| Formula | Space group | Method | Remark | Result | measured |
|---|---|---|---|---|---|
| ScTiCo$_4$Al$_2$ | P4/mmm, tetragonal | r2SCAN | - | calculated density 6.314 g/cm^3; average nearest-neighbor distance 2.520 Å; length of lattice vector a 4.139 Å; c lattice constant 5.873 Å; ⟨d$_{NN}$⟩ (Co site, 14-fold coordination) 2.706 Å | - |
| Cu2SnSiTe4 | Fmm2 | r2SCAN+rVV10 | - | calculated density 5.74 g/cm^3 | - |
| Mg16GeTe18 | P3 | r2SCAN+rVV10 | - | calculated density 3.90 g/cm^3 | - |
| InTi3N5 | P4/nmm | r2SCAN | - | calculated density 4.55 g/cm^3; energy above the convex hull of competing phases 95 meV per atom; atomisation energy per atom 5.74 eV/atom; density of states at the Fermi level 0.33 per eV per atom | - |
| AlMo4N5 | P63mc | r2SCAN | - | calculated density 8.24 g/cm^3; energy above the convex hull of competing phases 94 meV per atom; atomisation energy per atom 5.67 eV/atom; density of states at the Fermi level 0.32 per eV per atom | - |
| Ti3NbMn3 | P-6m2 | r2SCAN | - | calculated density 6.26 g/cm^3; energy above the convex hull of competing phases 38 meV per atom; atomisation energy per atom 4.38 eV/atom; density of states at the Fermi level 0.86 per eV per atom | - |
| Fe$_2$GaVO$_6$ | P2$_1$/m, monoclinic | r2SCAN+U | - | calculated density 4.96 g/cm^3; energy above the convex hull of competing phases 32 meV per atom | - |
| Nd$_4$TaN$_5$ | C2/m, monoclinic | r2SCAN | - | calculated density 9.00 g/cm^3; energy above the convex hull of competing phases 57 meV per atom; density of states at the Fermi level 0.22 per eV per atom | - |
| wolframite-type FeVO4 | P2/c | r2SCAN+U | - | calculated density 4.76 g/cm^3; energy above the convex hull of competing phases 31 meV per atom | FeVO4 (P-1): density = 3650 kg/m³ |
| KNaCa$_2$F$_2$Br$_4$ | Amm2, orthorhombic | r2SCAN | - | calculated density 3.034 g/cm^3; average nearest-neighbor distance 2.561 Å; length of lattice vector a 8.547 Å; b 4.240 Å; c lattice constant 15.10 Å; mean radius of the first coordination shell around the fluorine site 2.413 Å | - |
| ordered CdS$_{0.5}$Se$_{0.5}$ | P6$_3$mc, hexagonal | r2SCAN | - | calculated density 5.149 g/cm^3; average nearest-neighbor distance 2.573 Å; length of lattice vector a 4.245 Å; c lattice constant 13.88 Å; ⟨d$_{NN}$⟩ (Cd site, 4-fold coordination) 2.602 Å | - |
| amorphous Si58Al24Y18 oxide | - | a learned potential | - | mass density (ρ) 2.878 g/cm^3; number density 71.731 atoms/nm³; mean cation coordination number 4.479 | - |
| a-Si$_{0.53}$Zr$_{0.21}$La$_{0.14}$P$_{0.12}$O$_{1.99}$ | - | r2SCAN+rVV10 | a learned potential made the glass | mass density (ρ) 3.507 g/cm^3; tensile modulus 71.682 GPa; mean cation coordination number 4.821; mean bond length ⟨d⟩ 1.917 Å; per-atom formation energy -3.143 eV/atom | - |
| NiZr$_7$Te$_{14}$ | P3, trigonal | r2SCAN | - | calculated density 5.91 g/cm^3; atomisation energy per atom 4.49 eV/atom; density of states at the Fermi level 0.10 per eV per atom | - |
| silicon disulfide | Fdd2, orthorhombic | r2SCAN | - | calculated density 1.99 g/cm^3; energy above the convex hull of competing phases 15 meV per atom; atomisation energy per atom 4.27 eV/atom | SiS2 (Ibam): cohesive energy = 4.21 eV per atom (heats of formation); SiS2 (orthorhombic, Ibam): density = 2.02 g/cm³ |
| a-Hf$_{0.32}$Ta$_{0.27}$Bi$_{0.24}$Zr$_{0.17}$O$_{2.015}$ | - | r2SCAN+rVV10 | a learned potential made the glass | mass density (ρ) 8.052 g/cm^3; tensile modulus 96.560 GPa; mean cation coordination number 5.959; mean bond length ⟨d⟩ 2.122 Å; per-atom formation energy -3.023 eV/atom | - |
| Sr3SnOSe4 | Cmc21 | r2SCAN | - | calculated density 4.83 g/cm^3; energy above the convex hull of competing phases 47 meV per atom; atomisation energy per atom 4.32 eV/atom | - |
| YMnFeSi$_2$ | I$\bar{4}$m2, tetragonal | r2SCAN | - | calculated density 5.34 g/cm^3; energy above the convex hull of competing phases 0 meV per atom; atomisation energy per atom 4.88 eV/atom; density of states at the Fermi level 0.21 per eV per atom | - |
| Sc5Sb4S | C2/m | r2SCAN | - | calculated density 5.18 g/cm^3; energy above the convex hull of competing phases 42 meV per atom; atomisation energy per atom 4.61 eV/atom; density of states at the Fermi level 0.27 per eV per atom | - |
| amorphous Co58B31Si11 | - | r2SCAN | a learned potential made the glass | mass density (ρ) 7.424 g/cm^3; mean coordination number ⟨r⟩ 11.51; mean bond length ⟨d⟩ 2.331 Å; per-atom formation energy -0.092 eV/atom | - |
| Y2Cu3Ga | Cm | r2SCAN | - | calculated density 6.646 g/cm^3; average nearest-neighbor distance 2.628 Å; length of lattice vector a 9.881 Å; b 4.292 Å; c lattice constant 6.960 Å; conventional-cell β 132.1 deg | - |
| L12 CoPd$_3$ | - | r2SCAN | - | calculated density 11.03 g/cm^3; energy above the convex hull of competing phases 34 meV per atom; atomisation energy per atom 4.25 eV/atom | - |
| Ni$_5$Al$_6$ | Immm, orthorhombic | r2SCAN | - | calculated density 5.51 g/cm^3; energy above the convex hull of competing phases 25 meV per atom; atomisation energy per atom 4.71 eV/atom; density of states at the Fermi level 0.42 per eV per atom | - |
| Al$_2$V$_2$O$_7$ | C2/c, monoclinic | r2SCAN+U | - | calculated density 3.54 g/cm^3; energy above the convex hull of competing phases 84 meV per atom | - |
| TlInS2 | P63/mmc | r2SCAN | - | calculated density 6.57 g/cm^3; energy above the convex hull of competing phases -19 meV per atom; atomisation energy per atom 3.30 eV/atom | - |
| amorphous Ni50W38B12 | - | r2SCAN | a learned potential made the glass | mass density (ρ) 13.8 g/cm^3 | - |
| Cd5ZnO6 | C2/m | r2SCAN | - | calculated density 8.02 g/cm^3; energy above the convex hull of competing phases 43 meV per atom; atomisation energy per atom 3.27 eV/atom | - |
| CoFeSe$_3$ | C2/c, monoclinic | r2SCAN+rVV10 | - | calculated density 6.13 g/cm^3; atomisation energy per atom 3.87 eV/atom; density of states at the Fermi level 0.317 per eV per atom | - |
| Sc6CN2 | C2/m | r2SCAN | - | calculated density 3.47 g/cm^3; energy above the convex hull of competing phases 22 meV per atom; atomisation energy per atom 5.74 eV/atom; density of states at the Fermi level 0.54 per eV per atom | - |
| As$_2$SO | P$\bar{1}$, triclinic | rVV10 | - | calculated density 3.883 g/cm^3; average nearest-neighbor distance 1.993 Å; length of lattice vector a 5.349 Å; b 5.410 Å; c lattice constant 6.455 Å; average distance from S to its 2 nearest neighbors 2.348 Å | - |
| FeCoAl$_{12}$ | Amm2, orthorhombic | r2SCAN | - | calculated density 3.55 g/cm^3 | - |
| amorphous B63Si37 oxide | - | r2SCAN+rVV10 | a learned potential made the glass | mass density (ρ) 2.025 g/cm^3; tensile modulus 34.070 GPa; mean cation coordination number 3.368; mean bond length ⟨d⟩ 1.478 Å; per-atom formation energy -2.697 eV/atom | - |